Computed values

Within DFT-r2SCAN, SrPdPtH₃ (space group No. 107) is found to have a crystal density of 9.14 g/cm3, a cohesive energy of the solid of 3.54 eV/atom and a DOS(EF) of 0.177 per eV per atom.

Within r²SCAN+D4, C₂NS₂Cl₃ (space group No. 11) is found to have a crystal density of 2.02 g/cm3 and an energy above the convex hull of competing phases of 189 meV/atom.

LaAlF₆ (space group No. 225) was studied in DFT-r2SCAN, where its crystal density equals 3.28 g/cm3, its energy above the convex hull of competing phases equals 88 meV/atom and its cohesive energy of the solid equals 5.70 eV/atom.

Zr₂V₃Fe (space group No. 166) was studied in DFT-PBE, where its crystal density equals 6.80 g/cm3, its energy above the convex hull of competing phases equals -22 meV/atom, its cohesive energy of the solid equals 5.72 eV/atom and its DOS(EF) equals 1.06 per eV per atom.

tetracobalt nitride (space group No. 221) was studied in DFT-PBE, where its crystal density equals 8.05 g/cm3, its energy above the convex hull of competing phases equals 92 meV/atom, its cohesive energy of the solid equals 4.98 eV/atom and its DOS(EF) equals 1.49 per eV per atom.

Within DFT-PBEsol, ScAlN₂ (space group No. 160) is found to have a crystal density of 3.366 g/cm3, a mean nearest-neighbour distance of 1.948 angstrom, a cell length a of 3.249 angstrom, a length of lattice vector c of 16.18 angstrom and an average Al-site bond length (4 nearest neighbors) of 1.950 angstrom.

HgAs₂O₆ (space group No. 162) was studied in r²SCAN+rVV10, where its crystal density equals 7.25 g/cm3, its energy above the convex hull of competing phases equals -71 meV/atom and its cohesive energy of the solid equals 3.87 eV/atom.

TiCuP (space group No. 62) was studied in DFT-r2SCAN, where its crystal density equals 6.04 g/cm3, its energy above the convex hull of competing phases equals 82 meV/atom, its cohesive energy of the solid equals 4.78 eV/atom and its DOS(EF) equals 0.22 per eV per atom.

Within DFT-PBE, Na₂CaPbO₄ (space group No. 13) is found to have a crystal density of 5.30 g/cm3, an energy above the convex hull of competing phases of 7 meV/atom and a cohesive energy of the solid of 4.15 eV/atom.

LuAuSi (space group No. 187) was studied in DFT-r2SCAN, where its crystal density equals 11.41 g/cm3, its energy above the convex hull of competing phases equals 19 meV/atom, its cohesive energy of the solid equals 4.94 eV/atom and its DOS(EF) equals 0.43 per eV per atom.

Ru8B7P (space group C2) was studied in DFT-r2SCAN, where its crystal density equals 9.04 g/cm3, its cohesive energy of the solid equals 6.42 eV/atom and its DOS(EF) equals 0.299 per eV per atom.

When NbO2 (I41/a) is measured, the density is 5.9 g/cm³ (X-ray). When NbO2 (tetragonal, I41/a) is measured, the cohesive energy is 6.9272 eV per atom (0 K). niobium dioxide (space group No. 14) was studied in r²SCAN+rVV10, where its crystal density equals 6.42 g/cm3, its energy above the convex hull of competing phases equals 39 meV/atom, its cohesive energy of the solid equals 6.96 eV/atom and its DOS(EF) equals 0.07 per eV per atom.